Fr2Mn3Cl8 [C2/m]; r2SCAN+U+rVV10; n-type DOS effective mass 0.45 m_0; effective DOS N_c (T = 300 K) 7.7e+18 cm⁻³; energy of the next same-spin conduction band above the lowest conduction band 0.45 eV; effective mass of a hole (m*_h) 18 m_0; density-of-states mass m_d* for holes 8.8 m_0; effective density of states for holes at T = 300 K 6.5e+20 cm⁻³
Zr2Nb2C3 [C2/m]; r2SCAN; crystallographic density D_x 6.95 g cm⁻³; decomposition energy ΔE_d (compound minus competing phases) -7 meV per atom; crystal binding energy relative to isolated atoms 7.56 eV per atom; total density of states (TDOS) at E_F 0.30 per eV per atom
Pt5Ag2Zn [I4/mmm]; r2SCAN; imaginary dielectric function ε_2 (interband only) at 0.5 eV 96; imaginary dielectric function ε_2 (interband only) at 0.75 eV 76; imaginary dielectric function ε_2 (interband only) at 1 eV 57; imaginary dielectric function ε_2 (interband only) at 1.25 eV 52; imaginary dielectric function ε_2 (interband only) at 1.5 eV 39; imaginary dielectric function ε_2 (interband only) at 2 eV 24
SrAg4Al4 [I4/m]; r2SCAN; hyperbolic window width 0.00 eV; average interband dielectric loss factor ε″ over the 800–2500 nm band 33
Mg(BF4)F [C2/c]; r2SCAN shifted to the HSE06 gap; n_∞ 1.33; ε_inf 1.78; n(589 nm) 1.34; optical anisotropy Δn in the long-wavelength limit 0.004; birefringence Δn at 589 nm 0.004; constringence 150
FeVMoO7 [P-1]; r2SCAN+SOC; magnetocrystalline anisotropy K 0.060 MJ/m³; MAE 0.054 meV per magnetic atom
Co2Te3O7(SeO3) [Pnma]; HSE06; calculated electronic band gap 3.79 eV
Au3In2Ge [Cmc2_1]; r2SCAN; resistivity × MFP, worst axis 14.9 ×10⁻¹⁶ Ω m²
Fe6Ni5Ga [Immm]; r2SCAN; saturation magnetization 1.70 T; spin polarization P at the Fermi energy -52 %
Ni2CuAl3 [Cmmm], P = 20 GPa; r2SCAN+rVV10; N(E) within ~0.2 eV of E_F 0.233 states/eV per atom
Pt8In2Sb [P4/mmm], recoil-free γ-ray resonance absorption by antimony-121; r2SCAN; Sb isomer shift δ (vs. InSb) 2.92 mm/s; quadrupolar coupling constant at the Sb nucleus 0.53 mm/s
Ti2Ir3Ga2 [R-3m]; r2SCAN; average interband dielectric loss factor ε″ over the 800–2500 nm band 19